Computed values

## indium gallium aluminum nitride In24GaAl7N32 (No. 1)
r2SCANh results
volume of the unit cell (64 atoms): 901.8 Å³